Simulation summary

With r2SCAN meta-GGA, we obtain for Ca3Ni4Al2 in C2/m, no. 12 an interband ε2 at 3 eV of 8.6 and an interband ε2 at 5 eV of 3.3.

Calculations on valence-band holes in ordered Hg0.5Cd0.5Se in Cm, no. 8 with HSE06 + SOC yield a Seebeck coefficient at 600 K and a carrier concentration of 1e+18 cm⁻³ of 562 uV/K, a Seebeck coefficient at 600 K and a carrier concentration of 1e+19 cm⁻³ of 392 uV/K, a Seebeck coefficient at 600 K and a carrier concentration of 1e+20 cm⁻³ of 207 uV/K and a Seebeck coefficient at 600 K and a carrier concentration of 1e+21 cm⁻³ of 82 uV/K.

Calculations on ordered ZnGe0.5Si0.5N2 in I-42m, no. 121 with r2SCAN meta-GGA yield a ΔE_hull of 73 meV/atom, an atomization energy per atom of 4.41 eV atom⁻¹ and a mass density of 5.57 g/cm³.

Calculations on AgOsF6 in R-3, no. 148 with HSE06 hybrid DFT yield a computed energy band gap of 2.94 eV.

Calculations on Dy3TlS in Pnma, no. 62 with r2SCAN+rVV10 yield a mass density of 9.41 g/cm³, an E_compound − E_competing phases of 5 meV/atom and a DOS(EF) of 0.49 per eV per atom.

Calculations on FeCo2GaN in P4/mmm with HSE06 hybrid DFT yield a computed energy band gap of 0.00 eV.

With r2SCAN+rVV10, we obtain for WC(10-10) deposited on BaO(100) (remark: this method failed a lab check: work of separation) a work of separation (WoS) of 0.71 J/m².

Calculations on the (10-10) surface of Ti3Ir2Ge3 in P-62m (6.1 Å film) with r2SCAN+SOC yield a computed energy band gap of 0.00 eV.

With r2SCAN meta-GGA, we obtain for Fe7Ir in Im-3m, no. 229 a number of electrons in occupied 3d states per Fe atom of 6.7, a barycentre of the filled part of the Fe 3d band referenced to the Fermi energy of -2.47 eV, a number of electrons in occupied 5d states per Ir atom of 8.1 and a barycentre of the filled part of the Ir 5d band referenced to the Fermi energy of -3.43 eV.

With r2SCAN meta-GGA, we obtain for RbCuScS3 in Cmcm, no. 63 a number of electrons in occupied 4p states per Rb atom of 6.0, a barycentre of the filled part of the Rb 4p band referenced to the Fermi energy of -10.50 eV, a number of electrons in occupied 3d states per Cu atom of 9.5, a barycentre of the filled part of the Cu 3d band referenced to the Fermi energy of -2.56 eV, a number of electrons in occupied 3d states per Sc atom of 1.7 and a number of electrons in occupied 3p states per S atom of 4.9.

With r2SCAN meta-GGA, we obtain for BaCaGe in Pnma, no. 62 an electron band mass of 0.36 m_e.

Calculations on Al5AsSe4 in Immm, no. 71 with MACE-MPA-0 (machine-learned potential) yield a bulk modulus K of 59 GPa.